First-principles data

[VASP (PBE, one k-point)] Se–Ga complex in the 8 µm Si layer doped at 3×10¹⁴ cm⁻³: E − E_VBM of the first defect level = 0.707 eV, energy distance from the last level up to the conduction band = 0.448 eV, dark current density (log10) = -16.7 A/cm²